First-principles data

According to r2SCAN+SOC, positive charge carriers (holes) in monoclinic Zn2Ba3As4 (C2/m, no. 12) (remark: The undoped crystal's own electrons and holes change the coefficient by 10 μV/K or more up to 10²⁰ per cm³ at 300 K, up to 10²⁰ at 600 K and up to 10²⁰ at 900 K, and the second set's often at heavier doping and lower temperature too. Those values, of which some even have their sign reversed, hang on the overlap, and on giving electrons and holes the same relaxation time. r2SCAN can close a real gap. HSE06 gives these bands no gap) has a peak τ-scaled power factor σS²/τ at room temperature of 2.7 ×10¹⁰ W/(m K² s), a peak τ-scaled power factor σS²/τ at 600 K of 2.5 ×10¹⁰ W/(m K² s) and a peak τ-scaled power factor σS²/τ at 900 K of 3.2 ×10¹⁰ W/(m K² s).
According to r2SCAN+SOC, positive charge carriers (holes) in triclinic CaSrAs2O7 (P-1, no. 2) (remark: The holes are so heavy that they may hop rather than move in bands, which the calculation assumes) has a peak τ-scaled power factor σS²/τ at room temperature of 4.5 ×10¹⁰ W/(m K² s), a peak τ-scaled power factor σS²/τ at 600 K of 4.9 ×10¹⁰ W/(m K² s) and a peak τ-scaled power factor σS²/τ at 900 K of 5.5 ×10¹⁰ W/(m K² s).
According to r2SCAN+SOC, n-type carriers in trigonal AlIn2F9 (P321, no. 150) has a peak τ-scaled power factor σS²/τ at room temperature of 3.0 ×10¹⁰ W/(m K² s), a peak τ-scaled power factor σS²/τ at 600 K of 8.4 ×10¹⁰ W/(m K² s) and a peak τ-scaled power factor σS²/τ at 900 K of 15 ×10¹⁰ W/(m K² s).
At the HSE06+SOC level, positive charge carriers (holes) in rhombohedral Sb2TeS2 (R-3m, no. 166) shows a peak τ-scaled power factor σS²/τ at room temperature of 32 ×10¹⁰ W/(m K² s), a peak τ-scaled power factor σS²/τ at 600 K of 70 ×10¹⁰ W/(m K² s) and a peak τ-scaled power factor σS²/τ at 900 K of 100 ×10¹⁰ W/(m K² s).
According to HSE06+SOC, n-type carriers in triclinic Li2C6H4O8S2·2H2O (P-1, no. 2) (remark: The electrons are so heavy that they may hop rather than move in bands, which the calculation assumes) has a peak τ-scaled power factor σS²/τ at room temperature of 5.5 ×10¹⁰ W/(m K² s), a peak τ-scaled power factor σS²/τ at 600 K of 6.3 ×10¹⁰ W/(m K² s) and a peak τ-scaled power factor σS²/τ at 900 K of 5.6 ×10¹⁰ W/(m K² s).
At the HSE06+SOC level, n-type carriers in tetragonal AlK2F5 (P4/mmm, no. 123) shows a peak τ-scaled power factor σS²/τ at room temperature of 3.4 ×10¹⁰ W/(m K² s), a peak τ-scaled power factor σS²/τ at 600 K of 9.3 ×10¹⁰ W/(m K² s) and a peak τ-scaled power factor σS²/τ at 900 K of 17 ×10¹⁰ W/(m K² s).
At the r2SCAN+SOC level, n-type carriers in rhombohedral BiTlS2 (R-3m, no. 166) (remark: The undoped crystal's own electrons and holes change the coefficient by 10 μV/K or more up to 10¹⁹ per cm³ at 600 K and up to 10¹⁹ at 900 K, and the second set's often at heavier doping and lower temperature too. Those values hang on the gap, and on giving electrons and holes the same relaxation time. r2SCAN usually makes a gap too narrow. HSE06 gives these bands a gap of 0.27 eV) shows a (PF/τ)_max (300 K, abs(S) ≥ 100 μV/K) of 1.9 ×10¹⁰ W/(m K² s), a (PF/τ)_max (600 K, abs(S) ≥ 100 μV/K) of 18 ×10¹⁰ W/(m K² s) and a (PF/τ)_max (900 K, abs(S) ≥ 100 μV/K) of 41 ×10¹⁰ W/(m K² s).
According to HSE06+SOC, n-type carriers in orthorhombic RbLiB2H8 (Cmc21, no. 36) has a peak τ-scaled power factor σS²/τ at room temperature of 3.8 ×10¹⁰ W/(m K² s), a peak τ-scaled power factor σS²/τ at 600 K of 10 ×10¹⁰ W/(m K² s) and a peak τ-scaled power factor σS²/τ at 900 K of 19 ×10¹⁰ W/(m K² s).
At the r2SCAN+SOC level, n-type carriers in tetragonal PrOBr (P4/nmm, no. 129) shows a peak τ-scaled power factor σS²/τ at room temperature of 31 ×10¹⁰ W/(m K² s), a peak τ-scaled power factor σS²/τ at 600 K of 76 ×10¹⁰ W/(m K² s) and a peak τ-scaled power factor σS²/τ at 900 K of 100 ×10¹⁰ W/(m K² s).
At the HSE06+SOC level, n-type carriers in triclinic Sn4Sr4O11 (P1, no. 1) shows a (PF/τ)_max (300 K, abs(S) ≥ 100 μV/K) of 12 ×10¹⁰ W/(m K² s).
According to r2SCAN+SOC, n-type carriers in tetragonal HgMgTe2 (P-4m2, no. 115) has a (PF/τ)_max (300 K, abs(S) ≥ 100 μV/K) of 1.2 ×10¹⁰ W/(m K² s), a (PF/τ)_max (600 K, abs(S) ≥ 100 μV/K) of 4.1 ×10¹⁰ W/(m K² s) and a (PF/τ)_max (900 K, abs(S) ≥ 100 μV/K) of 21 ×10¹⁰ W/(m K² s).
At the HSE06+SOC level, n-type carriers in hexagonal Ta7LaO19 (P-6c2, no. 188) shows a peak τ-scaled power factor σS²/τ at room temperature of 7.5 ×10¹⁰ W/(m K² s), a peak τ-scaled power factor σS²/τ at 600 K of 11 ×10¹⁰ W/(m K² s) and a peak τ-scaled power factor σS²/τ at 900 K of 14 ×10¹⁰ W/(m K² s).
According to HSE06+SOC, positive charge carriers (holes) in alpha-MoSi2 (I4/mmm, no. 139) has a peak τ-scaled power factor σS²/τ at room temperature of 0.11 ×10¹⁰ W/(m K² s), a peak τ-scaled power factor σS²/τ at 600 K of 0.48 ×10¹⁰ W/(m K² s) and a peak τ-scaled power factor σS²/τ at 900 K of 1.5 ×10¹⁰ W/(m K² s).
According to HSE06+SOC, n-type carriers in rhombohedral SrZnC2O6 (R-3, no. 148) has a peak τ-scaled power factor σS²/τ at room temperature of 4.4 ×10¹⁰ W/(m K² s), a peak τ-scaled power factor σS²/τ at 600 K of 12 ×10¹⁰ W/(m K² s) and a peak τ-scaled power factor σS²/τ at 900 K of 22 ×10¹⁰ W/(m K² s).
At the r2SCAN+SOC level, holes in clinopyroxene CaZnGe2O6 (C2/c) (remark: The holes are so heavy that they may hop rather than move in bands, which the calculation assumes) shows a peak τ-scaled power factor σS²/τ at room temperature of 13 ×10¹⁰ W/(m K² s), a peak τ-scaled power factor σS²/τ at 600 K of 18 ×10¹⁰ W/(m K² s) and a peak τ-scaled power factor σS²/τ at 900 K of 18 ×10¹⁰ W/(m K² s).
According to HSE06+SOC, n-type carriers in kotoite-type Mg3B2O6 has a peak τ-scaled power factor σS²/τ at 600 K of 7.9 ×10¹⁰ W/(m K² s) and a peak τ-scaled power factor σS²/τ at 900 K of 14 ×10¹⁰ W/(m K² s).
According to HSE06+SOC, electrons in CuScSb2S5 (Cmc21) has a peak τ-scaled power factor σS²/τ at room temperature of 5.0 ×10¹⁰ W/(m K² s), a peak τ-scaled power factor σS²/τ at 600 K of 16 ×10¹⁰ W/(m K² s) and a peak τ-scaled power factor σS²/τ at 900 K of 27 ×10¹⁰ W/(m K² s).
At the HSE06+SOC level, positive charge carriers (holes) in orthorhombic SnBa3TeS4 (Cmcm, no. 63) shows a peak τ-scaled power factor σS²/τ at room temperature of 14 ×10¹⁰ W/(m K² s), a peak τ-scaled power factor σS²/τ at 600 K of 24 ×10¹⁰ W/(m K² s) and a peak τ-scaled power factor σS²/τ at 900 K of 27 ×10¹⁰ W/(m K² s).
At the r2SCAN+SOC level, holes in BiAuOS (C2/m) (remark: The undoped crystal's own electrons and holes change the coefficient by 10 μV/K or more up to 10²⁰ per cm³ at 300 K, up to 10²⁰ at 600 K and up to 10²⁰ at 900 K, and the second set's often at heavier doping and lower temperature too. Those values hang on the overlap, and on giving electrons and holes the same relaxation time. r2SCAN can close a real gap. HSE06 gives these bands a gap of 0.03 eV) shows a peak τ-scaled power factor σS²/τ at room temperature of 4.9 ×10¹⁰ W/(m K² s), a peak τ-scaled power factor σS²/τ at 600 K of 14 ×10¹⁰ W/(m K² s) and a peak τ-scaled power factor σS²/τ at 900 K of 26 ×10¹⁰ W/(m K² s).
At the HSE06+SOC level, n-type carriers in monoclinic TiSi2O6 (C2/c, no. 15) (remark: The electrons are so heavy that they may hop rather than move in bands, which the calculation assumes) shows a peak τ-scaled power factor σS²/τ at room temperature of 7.9 ×10¹⁰ W/(m K² s), a peak τ-scaled power factor σS²/τ at 600 K of 7.9 ×10¹⁰ W/(m K² s) and a peak τ-scaled power factor σS²/τ at 900 K of 7.4 ×10¹⁰ W/(m K² s).
At the HSE06+SOC level, electrons in chalcopyrite LiInTe2 (I-42d) shows a peak τ-scaled power factor σS²/τ at room temperature of 9.8 ×10¹⁰ W/(m K² s), a peak τ-scaled power factor σS²/τ at 600 K of 29 ×10¹⁰ W/(m K² s) and a peak τ-scaled power factor σS²/τ at 900 K of 46 ×10¹⁰ W/(m K² s).
At the r2SCAN+SOC level, positive charge carriers (holes) in hexagonal CdSe (P63mc, no. 186) (remark: The undoped crystal's own electrons and holes change the coefficient by 10 μV/K or more up to 10¹⁸ per cm³ at 900 K, and the second set's often at heavier doping and lower temperature too. Those values hang on the gap, and on giving electrons and holes the same relaxation time. r2SCAN usually makes a gap too narrow. HSE06 gives these bands a gap of 1.43 eV) shows a peak τ-scaled power factor σS²/τ at room temperature of 5.8 ×10¹⁰ W/(m K² s) and a peak τ-scaled power factor σS²/τ at 600 K of 13 ×10¹⁰ W/(m K² s).
According to HSE06+SOC, positive charge carriers (holes) in triclinic SnCdGeAsP (P1, no. 1) has a peak τ-scaled power factor σS²/τ at room temperature of 6.1 ×10¹⁰ W/(m K² s), a peak τ-scaled power factor σS²/τ at 600 K of 22 ×10¹⁰ W/(m K² s) and a peak τ-scaled power factor σS²/τ at 900 K of 42 ×10¹⁰ W/(m K² s).
According to HSE06+SOC, holes in Ba2Cu2HfSe5 (C2/m) has a peak τ-scaled power factor σS²/τ at room temperature of 5.8 ×10¹⁰ W/(m K² s), a peak τ-scaled power factor σS²/τ at 600 K of 18 ×10¹⁰ W/(m K² s) and a peak τ-scaled power factor σS²/τ at 900 K of 31 ×10¹⁰ W/(m K² s).